crystal; space group; theory; result
cubic MgRb₂GeBr₆; Fm-3m; r2SCAN+rVV10; "4p-projected electron count per Rb site in the occupied bands 6.0; occupied Rb 4p band center relative to the valence band maximum -9.95 eV; 4s-projected electron count per Ge site in the occupied bands 2.0; occupied Ge 4s band center relative to the valence band maximum -5.92 eV; 4p-projected electron count per Ge site in the occupied bands 1.6; 4p-projected electron count per Br site in the occupied bands 5.6"
CsZn4As3; P4/mmm; r²SCAN; "4p-projected electron count per As site in the occupied bands 4.7; occupied As 4p band center relative to the valence band maximum -2.79 eV"
C16H22F4I2N2; P-1; r2SCAN+rVV10; "2p-projected electron count per C site in the occupied bands 2.8; occupied C 2p band center relative to the valence band maximum -5.06 eV; 1s-projected electron count per H site in the occupied bands 0.7; occupied H 1s band center relative to the valence band maximum -5.22 eV; 2p-projected electron count per N site in the occupied bands 3.8; occupied N 2p band center relative to the valence band maximum -4.32 eV"
tetragonal Pt₂CrNb; P4/mmm; r²SCAN; "4d-projected electron count per Nb site in the occupied bands 4.2; occupied Nb 4d band center relative to the Fermi level -2.92 eV; 3d-projected electron count per Cr site in the occupied bands 5.0; occupied Cr 3d band center relative to the Fermi level -1.88 eV; 5d-projected electron count per Pt site in the occupied bands 8.8; occupied Pt 5d band center relative to the Fermi level -4.16 eV"
TaNb3Ir4; Pmma; r²SCAN; "5d-projected electron count per Ta site in the occupied bands 3.9; occupied Ta 5d band center relative to the Fermi level -2.82 eV; 4d-projected electron count per Nb site in the occupied bands 4.2; occupied Nb 4d band center relative to the Fermi level -2.76 eV; 5d-projected electron count per Ir site in the occupied bands 7.9; occupied Ir 5d band center relative to the Fermi level -3.31 eV"
hexagonal PdCeP; P6₃/mmc; r²SCAN; "3p-projected electron count per P site in the occupied bands 3.8; occupied P 3p band center relative to the Fermi level -3.53 eV"
orthorhombic BiP₃O₉; C222₁; r²SCAN; "6s-projected electron count per Bi site in the occupied bands 1.9; occupied Bi 6s band center relative to the valence band maximum -7.18 eV; 6p-projected electron count per Bi site in the occupied bands 1.1; occupied Bi 6p band center relative to the valence band maximum -4.80 eV; 3p-projected electron count per P site in the occupied bands 1.1; occupied P 3p band center relative to the valence band maximum -5.73 eV"
cubic InAu₂Er; Fm-3m; r²SCAN; "5d-projected electron count per Er site in the occupied bands 2.3; occupied Er 5d band center relative to the Fermi level -3.10 eV; 5d-projected electron count per Au site in the occupied bands 9.6; occupied Au 5d band center relative to the Fermi level -4.95 eV; 5s-projected electron count per In site in the occupied bands 1.2; occupied In 5s band center relative to the Fermi level -6.05 eV"
rhombohedral GaIn₂Sr₄; R-3m; r²SCAN; "5s-projected electron count per In site in the occupied bands 1.6; occupied In 5s band center relative to the Fermi level -5.14 eV; 5p-projected electron count per In site in the occupied bands 3.1; occupied In 5p band center relative to the Fermi level -1.00 eV; 4s-projected electron count per Ga site in the occupied bands 1.8; occupied Ga 4s band center relative to the Fermi level -5.63 eV"
monoclinic HfCoTlS₃; P2₁/m; r²SCAN; "6s-projected electron count per Tl site in the occupied bands 1.9; occupied Tl 6s band center relative to the valence band maximum -5.31 eV; 6p-projected electron count per Tl site in the occupied bands 0.9; 3d-projected electron count per Co site in the occupied bands 7.7; occupied Co 3d band center relative to the valence band maximum -2.25 eV; 5d-projected electron count per Hf site in the occupied bands 2.8"
hexagonal Ni₈LaCaC₂; P6/mmm; r²SCAN; "2p-projected electron count per C site in the occupied bands 3.6; occupied C 2p band center relative to the Fermi level -5.65 eV"
cubic SnZnNi₂; Fm-3m; r²SCAN; "3d-projected electron count per Ni site in the occupied bands 9.1; occupied Ni 3d band center relative to the Fermi level -1.96 eV; 3d-projected electron count per Zn site in the occupied bands 10; occupied Zn 3d band center relative to the Fermi level -7.77 eV; 5s-projected electron count per Sn site in the occupied bands 1.5; occupied Sn 5s band center relative to the Fermi level -8.85 eV"